| Crystal | Symmetry | Functional | Result |
|---|---|---|---|
| Ca3Cu2O5 | Immm | SevenNet-l3i5 (machine-learned potential) | unit-cell volume (20 atoms) 250.1 Å³ |
| Ca2Cd2TeSe3 | C2 | HSEsol | unit-cell volume 523.7 Å³; number of formula units Z 2 |
| Tl2PtF6 | P-3m1 | r2SCAN+rVV10 | unit-cell volume 141.0 Å³; number of formula units Z 1 |
| 2H beta-GaSe | - | LDA | unit-cell volume 187.9 Å³; number of atoms in the cell 8 |